Calculated properties

With PBEsol, we obtain for Cr3Rh4 [I4/mmm] (-3% (001) biaxial strain) a volume per atom of 12.2 Å3/atom.
Calculations on CuTaO3 [R-3c] with PBEsol (remark: doubtful) yield a hole effective mass mh* harmonically averaged over directions of 2.324 mₑ.
Calculations on Sr2Cu2TeO6Br2 [P21/c] (at 600 K) with r2SCAN yield a phonon thermal conductivity (κph) of 0.85 W/mK, a kL (no isotope scattering) of 0.85 W/mK, a lattice thermal conductivity at a grain size of 100 nm of 0.79 W/mK, a phonon thermal diffusivity Dph of 0.39 mm²/s, a constant-volume volumetric heat capacity ρc_v of 2.20 MJ/(m³ K) and a heat-capacity-weighted anharmonic phonon linewidth as a percentage of frequency of 6.7.
Calculations on GaGe2Pd7 [I4/mmm] with r2SCAN yield an interband imaginary permittivity ε″ at 3 eV of 10 and an interband imaginary permittivity ε″ at 5 eV of 6.0.
With r2SCAN, we obtain for AsO6RbU [C2/c] a calculated band-gap energy of 2.56 eV.
Calculations on CrNp2S6Tl2 [C2/m] with r²SCAN+rVV10 yield a nearest-neighbour Cr–S distance of 2.48 angstrom, a nearest-neighbour Np–S distance of 2.72 angstrom and a nearest-neighbour Tl–S distance of 3.15 angstrom.
With HSE06, we obtain for ordered HfAsTe0.5S0.5 [Imm2] a calculated electronic band gap Eg with SOC included of 0.00 eV.
With r²SCAN+rVV10, we obtain for zincblende GaP [F-43m] a shear modulus G of 58 GPa and a modulus of elasticity of 143 GPa. Experiment gives GaP (F-43m) a shear modulus of 56 GPa (polycrystal, 298 K) and a Young's modulus of 140 GPa.
With r²SCAN+rVV10, we obtain for cubic CdSe (110) covered by cubic LaPd3 (110) a closest atomic contact across the interface of 2.43 angstrom and an interfacial dipole shift of -0.66 eV.
Calculations on melt-quenched amorphous Ge34Se13Te53 with r²SCAN+rVV10 (remark: a learned potential made the glass) yield a harmonic specific heat at 100 K of 0.187 J/g·K, a harmonic specific heat at 150 K of 0.213 J/g·K, a harmonic specific heat at 200 K of 0.225 J/g·K, a harmonic specific heat at 250 K of 0.231 J/g·K, a harmonic specific heat at 300 K of 0.235 J/g·K and a harmonic specific heat at 400 K of 0.238 J/g·K.
Calculations on FeO3Ti [P1] with r²SCAN+U yield a constant-volume specific heat (Cv, 298 K) of 0.628 J/g·K.
With r2SCAN, we obtain for LaNiP2Rh [P4/nmm] a La 5d projected DOS at the Fermi level (states/eV per La atom) of 0.21, a La 4f projected DOS at the Fermi level (states/eV per La atom) of 0.045, a Ni 3d projected DOS at the Fermi level (states/eV per Ni atom) of 0.16, a Rh 4d projected DOS at the Fermi level (states/eV per Rh atom) of 0.63 and a P 3p projected DOS at the Fermi level (states/eV per P atom) of 0.15.
With strained cells' levels (r²SCAN, without spin-orbit coupling), we obtain for AsCsGaSb3 [Pnma] (temperature: 600, bands: hse06, carriers: electrons, doping: 19) an electron deformation potential of 2.7 eV.
With r2SCAN, we obtain for Ni3Sb2 [Ibam] a Ni 3d projected DOS at the Fermi level (states/eV per Ni atom) of 0.41, a Sb 5s projected DOS at the Fermi level (states/eV per Sb atom) of 0.055 and a Sb 5p projected DOS at the Fermi level (states/eV per Sb atom) of 0.28.
Calculations on substitutional Zr on the Sc site (ZrSc) in Ga5O12Sc3 [Ia-3d] (defect formation energy minimized over growth conditions) with r²SCAN with HSE06 band edges (remark: further charges may be stable) yield a defect formation energy of the +1 charge state for EF at the valence band edge of -3.35 eV, a defect formation energy of the 0 charge state for EF at the valence band edge of 1.29 eV and a defect formation energy of the -1 charge state for EF at the valence band edge of 7.46 eV.
Calculations on Ni substituting for Co in MoCoGa [F-43m] (1 in 8) with TM (remark: doubtful: it includes the strain energy of another functional's geometry) yield a substitution energy of 0.50 eV.
Calculations on beta-Mo2NdO8Rb with r2SCAN yield a mh* along c of 2.1 mₑ and a m*h,a of 4.8 mₑ.
With r²SCAN+rVV10, we obtain for C14H12N2O4S [P2_1] a volume per atom of 9.9 Å3/atom.
Calculations on ordered Cd0.25Hg0.25Zn0.5S [Cm] with AM05 yield an electron effective mass m* of 0.12 mₑ.
With PBE, we obtain for LaIr3 [R-3m] a magnetic moment per atom of 0.00 μ_B/atom.
With HSE06, we obtain for MgCdTe2 [I-42d] a calculated band-gap energy of 2.45 eV.
Calculations on Pt3Cd2Cu [P-3m1] with MACE-MPA-0 (machine-learned potential) yield an elastic stiffness coefficient c44 of 42.00 GPa, an isotropic Poisson ratio (VRH) of 0.372, a longitudinal sound speed in the polycrystalline material of 3.854 km/s, an isotropic aggregate VS of 1.741 km/s and a θD from the mean sound velocity of 230.5 K.
With r2SCAN, we obtain for Sr8RhSi2O14 [C2] a ratio of bulk to shear moduli (K/G) of 2.28, a longitudinal elastic wave velocity (vl) of 5.53 km/s, a transverse sound velocity of 2.91 km/s, an average speed of sound of 3.26 km/s, a Debye temperature TD of 397 K and a glass limit of κ_lat of 1.1 W/mK.
Calculations on a-Ca0.7Zr0.3 with r2SCAN (remark: a learned potential made the glass; the alloy has partly unmixed; this method failed its lab check) yield a total thermal conductivity at 300 K of 6.57 W/mK, an electronic thermal conductivity κe at T = 300 K of 6.16 W/mK and a lattice component of the thermal conductivity at 300 K of 0.41 W/mK.